Computed values

| crystal | theory | result |
|---|---|---|
| SiO₂(001) (P4₁2₁2)/hexagonal CuI(112̄0) interface | r²SCAN+rVV10 | shortest nearest-neighbor distance across the interface 1.89 angstrom |
| cubic Nb₃Al₂C(110)/monoclinic ZrS₃(001) interface | r²SCAN+rVV10 | shortest nearest-neighbor distance across the interface 2.25 angstrom; interface dipole -0.42 eV |
| cubic BaO(100)/cubic BP(100) interface | r²SCAN+rVV10 | shortest nearest-neighbor distance across the interface 1.35 angstrom; interface dipole -3.40 eV |
| Pm-3m LuPd(111) on C2/m As2Te3(100) | r²SCAN+rVV10 | shortest nearest-neighbor distance across the interface 2.52 angstrom; interface dipole -1.48 eV |